Calculated properties

PET-MAD-S 1.6 (machine-learned potential) run on CdLuAsS (space group R3m, rhombohedral) finished: C44 = 8.96 GPa, Voigt-Reuss-Hill Poisson ratio ν_VRH = 0.404, longitudinal acoustic velocity (polycrystalline average) = 3.348 km/s, speed of sound (shear waves, polycrystal) = 1.345 km/s, elastic Debye temperature θD = 149.0 K
PBEsol run on BaSrAg2Zn2 (space group P-3m1, trigonal) finished: C44 = 13.91 GPa, orientationally averaged unscreened plasma frequency = 4.603 eV, bare in-plane plasma frequency ωp,ab = 5.238 eV, ωp ∥ c = 2.951 eV, direction-averaged resistivity scaling figure of merit (ρ0λ) = 16.22 10⁻¹⁶ Ω m², ρλ perpendicular to the c-axis = 13.24 10⁻¹⁶ Ω m²
PET-MAD-S 1.6 (machine-learned potential) run on Hg4S2SeTe (space group R3m) finished: C44 = 10.75 GPa, Voigt-Reuss-Hill Poisson ratio ν_VRH = 0.369, longitudinal acoustic velocity (polycrystalline average) = 2.886 km/s, speed of sound (shear waves, polycrystal) = 1.313 km/s, elastic Debye temperature θD = 143.1 K
PET-MAD-S 1.6 (machine-learned potential) run on BaCuGe (space group P63/mmc) finished: C44 = 26.40 GPa, Voigt-Reuss-Hill Poisson ratio ν_VRH = 0.309, longitudinal acoustic velocity (polycrystalline average) = 3.689 km/s, speed of sound (shear waves, polycrystal) = 1.941 km/s, elastic Debye temperature θD = 218.4 K
EAM (force field) run on CoCu2Al3 (space group P3m1) (remark: doubtful: it relaxed to a cell whose proportions differ from the given one's by over 8%) finished: C44 = 29.33 GPa, Voigt-Reuss-Hill Poisson ratio ν_VRH = 0.345, longitudinal acoustic velocity (polycrystalline average) = 5.044 km/s, speed of sound (shear waves, polycrystal) = 2.451 km/s, elastic Debye temperature θD = 339.1 K
PBEsol run on TaRuFeIn (space group F-43m), on the lattice of TaRuFeAl finished: C44 = 163.8 GPa, maximum local spin moment = 0.000 μB, Voigt-Reuss-Hill Poisson ratio ν_VRH = 0.316, longitudinal acoustic velocity (polycrystalline average) = 6.221 km/s, speed of sound (shear waves, polycrystal) = 3.224 km/s, elastic Debye temperature θD = 451.2 K
PET-OMAD-S (machine-learned potential) run on LaTa2Sn2 (space group I4/mmm, tetragonal) finished: C44 = 71.15 GPa, Voigt-Reuss-Hill Poisson ratio ν_VRH = 0.329
r2SCAN run on ordered Mg0.25Hg0.75S (space group P-43m, cubic) finished: C44 = 23.81 GPa, Voigt-Reuss-Hill Poisson ratio ν_VRH = 0.377, longitudinal acoustic velocity (polycrystalline average) = 3.587 km/s, speed of sound (shear waves, polycrystal) = 1.596 km/s, elastic Debye temperature θD = 182.9 K
PET-MAD-S 1.6 (machine-learned potential) run on In6P3NSb2 (space group P3m1, trigonal) finished: C44 = 22.85 GPa, Voigt-Reuss-Hill Poisson ratio ν_VRH = 0.325, hardness (Vickers, empirical estimate) = 3.540 GPa, longitudinal acoustic velocity (polycrystalline average) = 4.089 km/s, speed of sound (shear waves, polycrystal) = 2.083 km/s, elastic Debye temperature θD = 232.7 K
PET-OMat-S (machine-learned potential) run on Rh3CoGa4 (space group P4/mmm, tetragonal) finished: C44 = 70.57 GPa, Voigt-Reuss-Hill Poisson ratio ν_VRH = 0.341, longitudinal acoustic velocity (polycrystalline average) = 5.052 km/s, speed of sound (shear waves, polycrystal) = 2.480 km/s, elastic Debye temperature θD = 348.0 K
r2SCAN run on SrBiFeSnO6 (space group R3) (remark: not the ground state) finished: C44 = 68.99 GPa, maximum local spin moment = 4.061 μB, Voigt-Reuss-Hill Poisson ratio ν_VRH = 0.296, longitudinal acoustic velocity (polycrystalline average) = 5.638 km/s, speed of sound (shear waves, polycrystal) = 3.032 km/s, elastic Debye temperature θD = 429.5 K
MACE-MPA-0 (machine-learned potential) run on BaYMn4P4 (space group P4/mmm, tetragonal), at 3 GPa finished: C44 = 64.21 GPa, Voigt-Reuss-Hill Poisson ratio ν_VRH = 0.281, longitudinal acoustic velocity (polycrystalline average) = 5.650 km/s, speed of sound (shear waves, polycrystal) = 3.118 km/s, elastic Debye temperature θD = 409.0 K
EAM (force field) run on WMo2Co (space group R-3m) (remark: doubtful: it relaxed to a cell whose proportions differ from the given one's by over 8%) finished: C44 = 47.52 GPa, Voigt-Reuss-Hill Poisson ratio ν_VRH = 0.344, longitudinal acoustic velocity (polycrystalline average) = 4.139 km/s, speed of sound (shear waves, polycrystal) = 2.021 km/s, elastic Debye temperature θD = 269.0 K
PET-OMAD-S (machine-learned potential) run on In5B3As5Sb3 (space group R3m) finished: C44 = 18.61 GPa, Voigt-Reuss-Hill Poisson ratio ν_VRH = 0.382, hardness (Vickers, empirical estimate) = 2.129 GPa, longitudinal acoustic velocity (polycrystalline average) = 3.582 km/s, speed of sound (shear waves, polycrystal) = 1.566 km/s, elastic Debye temperature θD = 181.7 K
PET-OMat-S (machine-learned potential) run on ZrNbN (space group P4/nmm, tetragonal) finished: C44 = 89.83 GPa, Voigt-Reuss-Hill Poisson ratio ν_VRH = 0.295, longitudinal acoustic velocity (polycrystalline average) = 6.521 km/s, speed of sound (shear waves, polycrystal) = 3.514 km/s, elastic Debye temperature θD = 477.9 K
PET-OMat-S (machine-learned potential) run on YSc8 (space group I4/mmm) finished: C44 = 31.10 GPa, Voigt-Reuss-Hill Poisson ratio ν_VRH = 0.311, longitudinal acoustic velocity (polycrystalline average) = 4.774 km/s, speed of sound (shear waves, polycrystal) = 2.499 km/s, elastic Debye temperature θD = 282.9 K
MACE-MPA-0 (machine-learned potential) run on NbMo7 (space group P4/mmm, tetragonal) finished: C44 = 81.15 GPa, Voigt-Reuss-Hill Poisson ratio ν_VRH = 0.341, longitudinal acoustic velocity (polycrystalline average) = 6.717 km/s, speed of sound (shear waves, polycrystal) = 3.297 km/s, elastic Debye temperature θD = 437.7 K
PET-OMat-S (machine-learned potential) run on ScAs (space group P6_3/mmc, hexagonal) finished: C44 = 64.58 GPa, Voigt-Reuss-Hill Poisson ratio ν_VRH = 0.230, longitudinal acoustic velocity (polycrystalline average) = 5.748 km/s, speed of sound (shear waves, polycrystal) = 3.405 km/s, elastic Debye temperature θD = 404.8 K
MACE-MPA-0 (machine-learned potential) run on U2PdC2 (space group I4/mmm, tetragonal) finished: C44 = 56.90 GPa, Voigt-Reuss-Hill Poisson ratio ν_VRH = 0.322, longitudinal acoustic velocity (polycrystalline average) = 4.245 km/s, speed of sound (shear waves, polycrystal) = 2.176 km/s, elastic Debye temperature θD = 292.1 K
PET-MAD-S 1.6 (machine-learned potential) run on InGaAl6N8 (space group P3m1, trigonal) finished: C44 = 93.50 GPa, Voigt-Reuss-Hill Poisson ratio ν_VRH = 0.255, hardness (Vickers, empirical estimate) = 16.19 GPa, longitudinal acoustic velocity (polycrystalline average) = 8.744 km/s, speed of sound (shear waves, polycrystal) = 5.013 km/s, elastic Debye temperature θD = 742.1 K
PBEsol+D3 run on K2TeI4 (space group I4/mmm) finished: C44 = 3.73 GPa, Voigt-Reuss-Hill Poisson ratio ν_VRH = 0.284, longitudinal acoustic velocity (polycrystalline average) = 2.178 km/s, speed of sound (shear waves, polycrystal) = 1.196 km/s, elastic Debye temperature θD = 114.5 K
PBEsol run on TiCo2Pt (space group P4/mmm, tetragonal) finished: C44 = 174.2 GPa, Voigt-Reuss-Hill Poisson ratio ν_VRH = 0.183, longitudinal acoustic velocity (polycrystalline average) = 5.255 km/s, speed of sound (shear waves, polycrystal) = 3.273 km/s, elastic Debye temperature θD = 464.0 K
MACE-MPA-0 (machine-learned potential) run on Zr6IrCo (space group I4/mmm) finished: C44 = 49.10 GPa, Voigt-Reuss-Hill Poisson ratio ν_VRH = 0.364, longitudinal acoustic velocity (polycrystalline average) = 4.544 km/s, speed of sound (shear waves, polycrystal) = 2.100 km/s, elastic Debye temperature θD = 258.8 K
PBEsol run on wurtzite HgTe (space group P63mc) finished: C44 = 11.42 GPa, Voigt-Reuss-Hill Poisson ratio ν_VRH = 0.352, longitudinal acoustic velocity (polycrystalline average) = 2.755 km/s, speed of sound (shear waves, polycrystal) = 1.317 km/s, elastic Debye temperature θD = 135.2 K [measured: HgTe (F-43m): Poisson's ratio = 0.35 (290 K, Hill average from single-crystal stiffnesses), longitudinal speed of sound = 2.76 km/s (298 K); HgTe (sphalerite, F-43m): Debye temperature = 142 K (0 K)]